{"formula": "In8Se3", "sg": "R-3m", "case": "constrained to the Bi8Se3 lattice", "xc": "r2SCAN+rVV10", "mean distance to the nearest neighbour [Å]": 3.013, "mean distance from the In site to its first shell of neighbours [Å]": 3.202}
{"formula": "cubic ZnS(100) on AgCl(100)", "xc": "r2SCAN+rVV10", "work of separation [J/m²]": 0.885, "shortest distance across [Å]": 2.54, "interface dipole [eV]": 0.634}
{"formula": "In5ZnZr2", "sg": "Pbam", "xc": "r2SCAN", "colour CIELAB (L*)": 80, "colour CIELAB (a*)": -6, "colour CIELAB (b*)": -2, "colour CIELAB (C*)": 6}
{"formula": "InNaGe2O6", "sg": "C2/c", "case": "T/K = 300", "xc": "r2SCAN", "lattice thermal conductivity within one 100 nm grain (a) [W/(m K)]": 2.1, "lattice thermal conductivity within one 100 nm grain (b) [W/(m K)]": 2.1, "lattice thermal conductivity within one 100 nm grain (c) [W/(m K)]": 3.8}
{"formula": "Al3Th", "sg": "P63/mmc", "xc": "r2SCAN", "volume [Å³ per atom]": 21}
{"formula": "SrSiS3", "sg": "Pm-3m", "xc": "PBEsol", "density of states within about 0.4 eV of the Fermi level [states/eV per atom]": 0.403, "shear modulus (Hill average) [GPa]": 43.67, "Young's modulus (Hill average) [GPa]": 110.3, "elastic constant C11 [GPa]": 137.9, "elastic constant C12 [GPa]": 47.16, "elastic constant C44 [GPa]": 42.57}
{"formula": "β-Sr2SiO4", "sg": "P21/c", "case": "Li on Sr's site, site 4e at 0.31 0.16 0.08", "xc": "DD-RSH-CAM", "remark": "further charges may be stable", "emission width at 300 K (electron capture at charge 0) [eV]": 0.86}
{"formula": "Ir(110)/ML WSi2N4 contact", "xc": "r2SCAN+rVV10", "unrelaxed work of separation [J/m²]": 0.717, "spacing [Å]": 2.544, "work function of the contact [eV]": 5.010, "change of vacuum level on adding the sheet [eV]": -1.196}